## zinc-blende CdTe (space group F-43m)
r²SCANh results
unit-cell volume: 281.5 Å³
number of formula units Z: 4
volume per atom: 35.19 Å³

## RhSb3 (space group Im-3)
r²SCAN-L results
conventional cell volume (32 atoms): 822.7 Å³
volume per atom: 25.71 Å³

## TiPd3Zn2 (space group P4/mmm)
r²SCAN+D3(BJ)-ATM results
volume of the conventional unit cell (Z = 1): 85.81 Å³

## Ge3Si5 (space group P3m1)
GGA-PBE results
volume of the unit cell (8 atoms): 172.2 Å³

## Sc2GaAlO6 (space group Cm)
r²SCAN results
cell volume V: 220.4 Å³
number of atoms in the cell: 20

## Zr5Si3H (space group P6_3/mcm)
r²SCAN results
cell volume (Z = 2): 312.3 Å³

## Ba2SrNa (space group Pmmm)
LDA results
unit cell volume (Z = 1): 191.1 Å³

## TlCu2(CN)3 (space group Cm)
r²SCAN results
unit cell volume (18 atoms): 314.8 Å³
volume per atom: 17.49 Å³

## Zr3NbZn2 (space group Cmmm)
r²SCAN results
unit cell volume: 458.9 Å³
number of formula units Z: 4

## In3AlN4 (space group Pm)
r²SCAN+SOC results
unit cell volume (8 atoms): 113.2 Å³

## MgZn2-type GdRu2
BEEF-vdW results
cell volume V (12 atoms): 220.3 Å³
volume per atom: 18.36 Å³

## ScAlSe3 (space group Cmc2_1)
rev-vdW-DF2 results
unit-cell volume: 498.4 Å³
number of atoms in the cell: 20